- C28H32Cl2MnN8O2 (space group P-1): r2SCAN+rVV10 magnetic moment 5.00 μB/formula unit
- Ca7 F16 Zn1 (space group Fm3̄m): PBE0 magnetic moment 0.00 μB/formula unit
- In4 Ir3 La1 (space group P4/mmm): r2SCAN magnetic moment 0.00 μB/formula unit
- C3 Mn4 Nb2 Zn3 (space group C2/c): r2SCAN magnetic moment 0.00 μB/formula unit